Computed values

HISS gives Hf₂PdSb₃ in P4̄m2, no. 115 a calculated bandgap of 0.0 eV.
HSE predicts that K₂Ce₂S₅ in Cmce, no. 64 has a calculated bandgap of 1.5 eV.
r2SCAN+U gives CaMg₃₀VO₃₂ in P4/mmm, no. 123 a calculated bandgap of 2.5 eV.
DFT-LDA predicts that TiPt2Ni in P4/mmm has a calculated bandgap of 0.0 eV.
HSE gives Rb₃NpTi₂O₈ in P3̄m1, no. 164 a calculated bandgap of 2.8 eV.
HSE predicts that CaY₂PuN₄ in P2/m, no. 10 has a calculated bandgap of 0.6 eV.
HSE gives Ag₈Ni in I4/mmm, no. 139 (+3% biaxial strain in the (001) plane, other dimensions held) a calculated bandgap of 0.0 eV.
GGA-PBEsol gives Ag₂BiAsO₆ in C2, no. 5 (+2.4% uniaxial strain along [100]) a calculated bandgap of 0.0 eV.
HSE06 with spin-orbit coupling gives Sn₃Bi₂Sb₆ in R3̄m, no. 166 a calculated bandgap of 0.0 eV.
GW (G0W0@HSE06) gives lithium indium telluride in P3̄m1, no. 164 (-1.5% uniaxial strain along [11-20]) a calculated bandgap of 0.8 eV. In experiments on unstrained LiInTe2 (tetragonal, I-42d), the band gap is 1.5 eV (direct).
HSE12s predicts that beta-lead(IV) oxide (+1% biaxial strain in the (110) plane, other dimensions held) has a calculated bandgap of 0.0 eV. In the lab, unstrained PbO2 (β, P42/mnm) shows an optical gap of 1.7 eV.
DD-PBE0 gives AgMg₂GaO₄ in I4̄2m, no. 121 (+3.38% shear strain between [001] and [100]) a calculated bandgap of 3.3 eV.
rSCAN predicts that In₃GaAl₄SbAs₇ in Pm, no. 6 has a calculated bandgap of 0.4 eV.
HSE predicts that Sc₄NiGe₃ in Pmm2, no. 25 has a calculated bandgap of 0.0 eV.
HSE gives LiZr₂N₃ in Cmcm, no. 63 a calculated bandgap of 1.4 eV.
r²SCAN gives CaMgSc₂Ti₅V₆N₁₅ in C2, no. 5 a calculated bandgap of 0.0 eV.
HSE predicts that InAlSeS₂ in Cmc2₁, no. 36 has a calculated bandgap of 2.6 eV.
r2SCAN+rVV10 gives C₁₈H₁₈O₂ in P1̄, no. 2 a calculated bandgap of 4.2 eV.
r²SCAN gives Cs₂NbOF₅ in I4mm, no. 107 a calculated bandgap of 5.0 eV.
GGA-PBEsol gives AgCuIn in I4mm (-1.5% biaxial strain in the (100) plane) a calculated bandgap of 0.0 eV.
HSE06+D3(BJ) predicts that H2InBr5 in P1 has a calculated bandgap of 4.0 eV.
r²SCAN predicts that Sc₅HfNi₆ in Immm, no. 71 has a calculated bandgap of 0.0 eV.
HSE predicts that LISe in Pna2₁, no. 33 has a calculated bandgap of 2.7 eV. Experiment gives it a band gap of 2.83 eV (298 K).
r²SCAN gives MnRh6In5 in Cmmm a calculated bandgap of 0.0 eV.
DD-RSH-CAM gives SrZrSbAsO8 in Cm a calculated bandgap of 6.9 eV.
HSE12 predicts that fcc Ar in Fm-3m has a calculated bandgap of 10.8 eV. Experimentally, it has a band gap of 14.15 eV (fcc).
HSE predicts that Ba₃Mg₂Cu₂As₄ in P3̄m1, no. 164 has a calculated bandgap of 0.9 eV.
HSE predicts that Pt2AgGa in Fmmm has a calculated bandgap of 0.0 eV.
HSE predicts that K2CdZrSe4 in P2/m has a calculated bandgap of 1.2 eV.
HSE gives antiperovskite Ba₃SnO (+3% biaxial strain in the (001) plane, other dimensions held) a calculated bandgap of 0.0 eV.
HSE gives La₅AgTe₄ in Immm, no. 71 a calculated bandgap of 0.0 eV.
HSE gives thallium trichloride in C2/m, no. 12 a calculated bandgap of 3.3 eV.